DFT results

At the r2SCAN meta-GGA level, wurtz-kesterite FeAg₂SiS₄ shows a density of 4.26 g/cm³, an energy above competing phases of 6 meV/atom and a cohesive energy of 3.86 eV/atom. In experiments on FeAg2SiS4 (monoclinic), the density is 4.242 g/cm³ (single crystal, calculated from X-ray cell).

At the r2SCAN+rVV10 level, AlIn₂NaF₆ [Fm3̄m] shows a density of 4.67 g/cm³, an energy above competing phases of 51 meV/atom and a cohesive energy of 4.44 eV/atom.

At the DFT (PBE) level, ReMn3 [Pm-3n] (no spin) shows a density of 12.11 g/cm³, a cohesive energy of 4.77 eV/atom and a states at Fermi level of 2.15 per eV per atom.

According to DFT (PBE), MnWB [Pnma] has a density of 12.93 g/cm³, an energy above competing phases of -18 meV/atom, a cohesive energy of 6.57 eV/atom and a states at Fermi level of 0.63 per eV per atom.

According to r2SCAN meta-GGA, DyLiS₂ [P6₃mc] has a density of 4.72 g/cm³ and an energy above competing phases of 26 meV/atom.

At the r2SCAN meta-GGA level, YTlI₄ [P2₁/c] shows a density of 4.58 g/cm³, an energy above competing phases of 21 meV/atom and a cohesive energy of 3.20 eV/atom.

At the r2SCAN meta-GGA level, Cr3GaN [P-4m2] shows a density of 6.35 g/cm³, a cohesive energy of 3.97 eV/atom and a states at Fermi level of 0.482 per eV per atom.

At the r2SCAN meta-GGA level, Nb₄MnN₅ [R3m] shows a density of 7.81 g/cm³, an energy above competing phases of 16 meV/atom, a cohesive energy of 6.47 eV/atom and a states at Fermi level of 0.17 per eV per atom.

According to r2SCAN+rVV10, TcF6 [R-3m] has a density of 2.89 g/cm³, an energy above competing phases of 42 meV/atom and a cohesive energy of 3.85 eV/atom. When TcF6 (cubic, Im-3m) is measured, the density is 3 g/cm³ (298 K).

According to r2SCAN+rVV10, SBr4 [Fdd2] has a density of 4.13 g/cm³, an energy above competing phases of 92 meV/atom and a cohesive energy of 1.75 eV/atom.

According to r2SCAN+rVV10, BaB₂O₄ (barium metaborate) [C2/c] has a density of 3.84 g/cm³ and a cohesive energy of 6.66 eV/atom. In the lab, BaB2O4 (β, R3c) shows a density of 3.85 g/cm³ (calculated from X-ray cell, X-ray diffraction).

At the DFT (PBE) level, Sc₄B₅C₃ [Pmm2] shows a density of 4.06 g/cm³, a cohesive energy of 6.62 eV/atom and a states at Fermi level of 0.15 per eV per atom.

According to rev-vdW-DF2, ReMo₃S₅Te₃ [Pm] has a density of 6.831 g/cm³, a mean distance to the nearest neighbour of 2.489 Å, a lattice constant a of 5.700 Å, a lattice constant b of 3.323 Å, a lattice constant c of 13.05 Å and a β of the conventional cell of 90.13 °.

According to r2SCAN+D4, CPNCl₂ [Pnma] has a density of 1.92 g/cm³ and an energy above competing phases of 478 meV/atom.

According to r2SCAN+rVV10, Mg5TeO6(TeO3)2 [P1] has a density of 4.47 g/cm³, an energy above competing phases of 45 meV/atom and a cohesive energy of 4.67 eV/atom.

According to r2SCAN meta-GGA, C15 V₂Hf has a density of 9.34 g/cm³ and a cohesive energy of 5.20 eV/atom. In experiments on it, the density is 9.3 g/cm³ (Laves C15).